alpha-LiFeO2-type InLiO2 by ensemble Monte Carlo (on r²SCAN's valleys corrected by HSE06) -> fall of the electrons' velocity between the field of its maximum and twice that field 27 %, maximum drift velocity of electrons 2.29 10⁷ cm/s, field at which electrons reach 90% of their maximum velocity 400 kV/cm, electron mobility along the field by Monte Carlo 140 cm²/(V s), field at the electrons' peak velocity 520 kV/cm, mean energy of electrons at 300 kV/cm 0.111 eV